Compound	Symmetry	System	Method	Remark	Result
ScHfZnAl	F-43m	-	r²SCAN	-	Bader partial charge averaged over Sc sites 1.37 e; Bader partial charge averaged over Hf sites 0.75 e; Bader partial charge averaged over Zn sites -0.98 e; Bader partial charge averaged over Al sites -1.13 e
Mg4YSc3Ir2	Amm2	-1.5% biaxial strain in the (010) plane	r²SCAN	-	mean atomic volume 21.3 Å³/atom
Li3SbS4	I4/mmm	at 3 GPa	r²SCAN	-	a 5.142 Å; cell parameter along the c axis 10.09 Å; theoretical density 3.372 g cm⁻³; nearest-neighbor distance averaged over all atoms 2.481 Å; shortest Li–neighbor distance in the first coordination shell 2.522 Å; longest Li bond length in the first coordination shell 2.647 Å
CuZn (110) on a Ga2O3 (01−12) (corundum structure) substrate	-	-	r²SCAN+rVV10 with HSE06 band edges	-	Schottky barrier height for electrons 1.21 eV
silver tetrachloroaluminate	I-4	-	PET-OMAD-S+D3(BJ) (machine-learned potential)	doubtful: it relaxed to a cell whose proportions differ from the given one's by over 8%	isotropic shear modulus μ (Hill approximation) 4.36 GPa; VRH Young's modulus 11.82 GPa; C11 18.37 GPa; C12 9.49 GPa; C13 12.56 GPa; C33 19.09 GPa
La2RhAuGa	P2_1/m	-	r²SCAN	-	imaginary part of the interband dielectric function at 3 eV 13; imaginary part of the interband dielectric function at 5 eV 8.1
film of hexagonal SrIn2P2 (0001) on monoclinic HfSe3 (001)	-	-	r²SCAN+rVV10	-	work of interfacial separation 0.947 J/m^2; shortest interatomic distance across the interface 2.65 Å; interface dipole -1.37 eV
CdAl4Sb4S	R3m	Al vacancy, site 3a at 0 0 0.79	r²SCAN+rVV10 with HSE06 band edges	-	PL band width W(300 K) for electron capture by the -1 state 0.27 eV
MgRhB	P6222	-	r²SCAN	-	electronic density of states at the Fermi level N(EF) 0.21 per eV per atom
C14H14ClNO5	P21	-	r²SCAN+rVV10	-	energy above the hull (EAH) 318 meV per atom; E_coh 4.86 eV atom⁻¹; theoretical density 1.55 g cm⁻³
Ca5Sb2Te2	Cmce	-	r²SCAN+rVV10 shifted to the HSE06 gap	-	refractive index in the long-wavelength limit 2.88; high-frequency dielectric constant ε∞ 8.29; refractive index at 589 nm 3.49; birefringence Δn at long wavelengths 0.140; refractive-index anisotropy at 589 nm 0.477; direct absorption edge (α = 1 μm⁻¹) 1.72 eV
AuInS	P2_1/c	-	r²SCAN	-	minimum Au–S interatomic distance 2.48 Å; minimum In–S interatomic distance 2.56 Å
B5PAs4	R3m	-	SevenNet-l3i5 (machine-learned potential)	-	C44 58.71 GPa; Poisson's ratio (Voigt–Reuss–Hill average) 0.289; Vickers hardness (empirical model) 9.611 GPa; polycrystalline P-wave velocity 6.749 km/s; polycrystalline transverse sound velocity 3.676 km/s; θD from the mean sound velocity 511.9 K
Zr3B4N	R-3m	spin-orbit: if heavy	r²SCAN	-	r2SCAN resistivity of a square wire of width 8 nm at room temperature, including any spin-orbit correction 34.3 μΩ-cm
Ca4Rh3H12	Im-3m	-	r²SCAN	-	elastic tensor component C11 163 GPa; elastic tensor component C12 45.6 GPa; elastic tensor component C44 41.2 GPa
Mg2Pd5SnSi2	P4/mbm	-	r²SCAN	-	average atomic basin volume of magnesium from Bader analysis 6.2 Å^3; average atomic basin volume of palladium from Bader analysis 21.0 Å^3; average atomic basin volume of tin from Bader analysis 18.9 Å^3; average atomic basin volume of silicon from Bader analysis 13.4 Å^3
Th4Co3Sb8	P-42m	-	r²SCAN+rVV10	-	ΔHf -0.72 eV atom⁻¹
In7RhGeO8	F-43m	-	r²SCAN	-	αe 0.622; electron polaron binding energy 32 meV; electron polaron effective mass 0.20 m₀; hole polaron coupling constant (Froehlich alpha) 3.69; binding energy of the hole polaron 198 meV; polaron mass for holes 19 m₀
Al3N2Sb	P3m1	-	GGA-PBEsol	without LO-TO splitting	highest Γ-point phonon frequency 719 cm^-1
C14H12F2N2O3	P-1	-	r²SCAN+rVV10 shifted to the HSE06 gap	-	refractive index in the long-wavelength limit 1.73; high-frequency dielectric constant ε∞ 3.01; refractive index at 589 nm 1.78; birefringence Δn at long wavelengths 0.263; refractive-index anisotropy at 589 nm 0.301; νd 21
V5Ru6Ir	Immm	-	r²SCAN	-	elastic tensor component C44 108 GPa; elastic tensor component C55 151 GPa; elastic tensor component C66 122 GPa
K2MnF5·H2O	P2_1/m	-	r²SCAN+U	-	root mean square displacement (RMSD) of F along the crystallographic a axis at 298 K 0.170 Å; RMS atomic displacement (F, b axis, 298 K) 0.153 Å; u_rms of F along c at 298 K 0.196 Å
RbBa2NpO5	Immm	-	r²SCAN	-	energy above the hull (EAH) 12 meV per atom; E_coh 5.55 eV atom⁻¹; theoretical density 6.31 g cm⁻³; formation energy per atom including spin-orbit coupling -2.964 eV atom⁻¹
TlPbTiBr6	P1	-	r²SCAN+U+rVV10	-	absolute value of eQV_zz/h at the titanium nucleus 42.2 MHz; highest ν_NQR(Ti) 8.99 MHz